Simulation summary

Crystal	Space group	Method	Remark	Drude plasma energy (in the basal plane) [eV]	Resistivity times mean free path, ρλ (mean over directions) [10⁻¹⁶ Ω m²]	Resistivity times mean free path, ρλ (in the basal plane) [10⁻¹⁶ Ω m²]
La-Sc-Os compound LaScOs	P4/nmm	r2SCAN meta-GGA	doubtful: two programs disagree under PBEsol	2.872	21.17	21.72